compound	symmetry	theory	calculated bandgap energy [eV]
Cd2HgO3	Imm2	HISS+SOC	1.0
PdFe₂KCl₈	C2/m	r²SCAN+U+rVV10	0.9
Be₈GeSi₂As₂Se₇	P4̄m2	r²SCAN	1.4
Mo₃NbTi₂	Cmmm	r²SCAN	0.0